Computed values

At the DFT-PBEsol level, Cs2RbCuWSeS4 (space group P21/m) shows a bulk modulus of 12 GPa.
At the PBEsol+DMFT level, a neutral oxygen vacancy defect (v_O) in La2FeZnO6 (space group R-3, no. 148) (40-atom cell) shows a largest lasting moment of a d shell in the paramagnet of 4.459 μB and a largest instantaneous moment of a d shell of 4.518 μB.
According to PBEsol+DMFT at 600 K with a fixed double counting, paramagnetic, Ni2CrSe3 (space group Pmmn, no. 59) (double counting: fixed, kelvin: 600) has a paramagnet's gap by DMFT of 0.0 eV, a mass enhancement by DMFT of 1.72, an electronic heat capacity coefficient γ by DMFT, per formula unit of 15.4 mJ/(mol K²), a lasting local moment by DMFT of 1.00 μB and an instantaneous local moment by DMFT of 2.4 μB.
At the r2SCAN+rVV10 level, a-Sb23Sn9Te68 (remark: a learned potential made the glass; this method failed its lab check; its conductivities tend to be low) shows a Allen-Feldman thermal conductivity (100 K) of 0.157 W/(m K), a Allen-Feldman thermal conductivity (150 K) of 0.163 W/(m K), a Allen-Feldman thermal conductivity (200 K) of 0.165 W/(m K), a Allen-Feldman thermal conductivity (250 K) of 0.167 W/(m K), a Allen-Feldman thermal conductivity (400 K) of 0.168 W/(m K) and a Allen-Feldman thermal conductivity (500 K) of 0.168 W/(m K).
At the r2SCAN+rVV10 with HSE06 band edges level, a NiMnSb (111)/Er2O2Se (0001) stack (remark: this method failed a lab check: a barrier's change between two metals on one substrate; 4f levels left out) shows an electron barrier of 1.23 eV and a hole barrier of 1.74 eV.
According to r2SCAN+rVV10, amorphous Sn44Al30Si14In12 oxide (remark: a learned potential made the glass) has a density of 5.22 g/cm³.
According to optB88-vdW, W3Se2 (space group I4/mmm) has a density of states within about 0.4 eV of the Fermi level of 0.748 states/eV per atom.
At the r2SCAN+rVV10 level, C3H5NO3 (space group P21/c, no. 14) shows a mean electron effective mass of 4.30 electron masses.
At the DFT (r2SCAN) level, ErNiC2 (space group Amm2) shows a resistivity times mean free path along worst axis of 63.8 ×10⁻¹⁶ Ω m².
At the DFT-PBEsol level, InGa3Sb4 (space group Amm2, no. 38) shows a formation energy of -0.1 eV per atom.
At the DFT (r2SCAN) level, YRhSn3 (space group I4mm, no. 107) shows a volume of 24 Å³ per atom.
According to DFT (r2SCAN), CuAuGa (space group Ama2) has a plasma frequency of 7.28 eV, a rms Fermi velocity of 10.5 ×10⁵ m/s, a resistivity times mean free path of 10.1 ×10⁻¹⁶ Ω m², a lowest plasma frequency of 7.01 eV, a highest plasma frequency of 7.76 eV and a resistivity times mean free path along best axis of 8.97 ×10⁻¹⁶ Ω m².